At the r²SCAN+U level, Na3CaFe2(PO4)3 in C2/c shows a unit-cell volume of 971.9 Å³ and a number of formula units Z of 4.
At the r²SCAN+D3(BJ) level, monoclinic BiSb2GaTe6 in Cm, No. 8 shows a unit-cell volume (20 atoms) of 660.3 Å³.